Calculated properties

Q: What does r2SCAN+DMFT at 600 K with J = 0 eV and a fixed double counting give for NbMn<sub>2</sub>GaC<sub>2</sub> [P6<sub>3</sub>/mmc] (j: 0.0, double counting: fixed, bands: r2scan, kelvin: 600)?
A: The magnetic-ion contribution to the states at the poorer edge of the DMFT gap (0 if there is no gap or a wide band sets it) is 0.00 %.

Q: What does r2SCAN+DMFT at 600 K with a fixed double counting give for NiPd6In [Fm-3m] (double counting: fixed, bands: r2scan, kelvin: 600)?
A: The magnetic-ion contribution to the states at the poorer edge of the DMFT gap (0 if there is no gap or a wide band sets it) is 0.00 %.

Q: What does PBEsol+DMFT at 600 K give for Li<sub>2</sub>MgFeO<sub>4</sub> [C222<sub>1</sub>] (double counting: following, bands: pbesol, kelvin: 600)?
A: The magnetic-ion contribution to the states at the poorer edge of the DMFT gap (0 if there is no gap or a wide band sets it) is 38 %.

Task: estimate the PBEsol+DMFT at 600 K with a fixed double counting result for Ti<sub>3</sub>MnFe<sub>2</sub>C [Fd-3m] (double counting: fixed, bands: pbesol, kelvin: 600).
Answer: magnetic-ion contribution to the states at the poorer edge of the DMFT gap (0 if there is no gap or a wide band sets it) 0.00 %

Task: estimate the r2SCAN+DMFT at 600 K with a fixed double counting result for Co<sub>2</sub>Pd<sub>5</sub>Pt<sub>2</sub>Sn [Cmmm] (double counting: fixed, bands: r2scan, kelvin: 600).
Answer: magnetic-ion contribution to the states at the poorer edge of the DMFT gap (0 if there is no gap or a wide band sets it) 0.00 %

Task: estimate the r2SCAN+DMFT at 600 K with a fixed double counting result for LaNi8 [R-3m] (double counting: fixed, bands: r2scan, kelvin: 600).
Answer: magnetic-ion contribution to the states at the poorer edge of the DMFT gap (0 if there is no gap or a wide band sets it) 0.00 %

Q: What does r2SCAN+DMFT at 600 K with a fixed double counting give for MnFe<sub>3</sub>Al [P2<sub>1</sub>/c]?
A: The magnetic-ion contribution to the states at the poorer edge of the DMFT gap (0 if there is no gap or a wide band sets it) is 0.00 %.

Task: estimate the r2SCAN+DMFT at 600 K with no U on the anions result for MgVO3 [Imma] (double counting: following, bands: r2scan, kelvin: 600).
Answer: magnetic-ion contribution to the states at the poorer edge of the DMFT gap (0 if there is no gap or a wide band sets it) 79 %

Task: estimate the PBEsol+DMFT at 600 K with J = 0.6 eV and a fixed double counting result for MgFeAl<sub>2</sub> [Cmcm] (j: 0.6, double counting: fixed, bands: pbesol, kelvin: 600).
Answer: magnetic-ion contribution to the states at the poorer edge of the DMFT gap (0 if there is no gap or a wide band sets it) 0.00 %